{"compound": "L10 FePd", "method": "PET-OMat-S (machine-learned potential)", "volume of the unit cell [Å³]": 25.92, "number of atoms in the cell": 2, "volume per atom [Å³]": 12.96}
{"compound": "cubic HfO2", "method": "LDA", "volume of the unit cell (Z = 4) [Å³]": 124.2}
{"compound": "AlGaAs2", "space_group": "Ima2", "method": "PET-OMat-S (machine-learned potential)", "volume of the unit cell [Å³]": 757.7, "number of atoms in the cell": 32}
{"compound": "Cs3KHf4Te8", "space_group": "R3m, no. 160", "method": "BEEF-vdW", "volume of the unit cell (hexagonal axes) [Å³]": 1659, "number of atoms in the cell": 48}
{"compound": "Tl2PbThSe4", "space_group": "P2/m, no. 10", "method": "r2SCAN+rVV10", "volume of the unit cell [Å³]": 247.4, "number of atoms in the cell": 8}
{"compound": "LaFCl2", "space_group": "P63/mmc, no. 194", "method": "HSE06+D3", "volume of the unit cell [Å³]": 195.5, "number of atoms in the cell": 8, "volume per atom [Å³]": 24.44}
{"compound": "TcAlGe", "space_group": "P4/mmm, no. 123", "method": "r2SCAN", "volume of the unit cell [Å³]": 84.96, "number of atoms in the cell": 6}
{"compound": "K2BaUTe4", "space_group": "P2/m, no. 10", "method": "r2SCAN+rVV10", "volume of the unit cell [Å³]": 315.2, "number of atoms in the cell": 8}